[DFT-r2SCAN] monoclinic Zr4Ti3Co2 in #12: plasma frequency = 2.55 eV, rms Fermi velocity = 2.26 ×10⁵ m/s, resistivity times mean free path = 18.4 ×10⁻¹⁶ Ω m², lowest plasma frequency = 1.98 eV, highest plasma frequency = 3.30 eV, resistivity times mean free path along best axis = 11.5 ×10⁻¹⁶ Ω m²
[DFT-r2SCAN] cubic ZrNiPtZn in #216: plasma frequency = 3.12 eV, rms Fermi velocity = 3.76 ×10⁵ m/s, resistivity times mean free path = 19.8 ×10⁻¹⁶ Ω m²